We ran r2SCAN with HSE06 band edges on S vacancy in Mg6Se5S (C2/m) (in the growth that favours it most) (remark: further charges may be stable) and found that its charge-state +2 formation energy (EF at the VB maximum) is -2.82 eV, its charge-state +1 formation energy (EF at the VB maximum) is -0.72 eV and its charge-state 0 formation energy (EF at the VB maximum) is 1.56 eV.
When Pd(001) on zircon-structured HfSiO4(101) is calculated with r2SCAN+rVV10 with HSE06 band edges, the Ec − EF at the interface is 4.29 eV.
We ran r2SCAN+rVV10 with HSE06 band edges on Fm-3m LiCl(100) on I41/a CaZnF4(001) and found that its valence-band edge of LiCl above that of CaZnF4 is 2.11 eV and its conduction-band edge of LiCl above that of CaZnF4 is 2.18 eV.
When CuZn2AlSe4 (copper zinc aluminum selenide) (No. 121) is calculated with DFT (PBEsol), the C13 is 57.15 GPa, the C33 is 93.63 GPa, the C44 is 40.32 GPa, the isotropic Poisson ratio (VRH) is 0.314, the speed of sound (longitudinal, polycrystalline) is 4.598 km/s and the transverse acoustic velocity vT in polycrystalline form is 2.394 km/s.
We ran an index that was given by hand on ordered CdGe0.5Si0.5P2 (No. 82) (gap: HSE06, wavelength: 193, period: 100, width: 30, height: 150) (remark: with an index that was given by hand) and found that its wire-grid PER at 193 nm is 18.1 dB, its transmittance of the wire-grid polariser at a wavelength of 193 nm is 33 %, its index of refraction of the film at 193 nm is 1.38 and its extinction coefficient k of the film at 193 nm is 2.53.
We ran r2SCAN meta-GGA on the Nb-Fe-Co compound NbFeCo (No. 74) and found that its d(log moment)/d(log volume) is 1.32 and its bulk modulus B is 177 GPa.
We ran r2SCAN meta-GGA on the La-Ni-Al compound La2Ni2Al3 (No. 12) and found that its product of resistivity and electron mean free path along the least favourable axis is 22.0 ×10⁻¹⁶ Ω m².
We ran Boltzmann equation in r2SCAN on AgScV2Te4 (R3m) and found that its off-diagonal share of κ_lat at 300 K with the r2SCAN meta-GGA is 15 % and its mean phonon Γ/ω (r2SCAN, 300 K) is 4.8 %.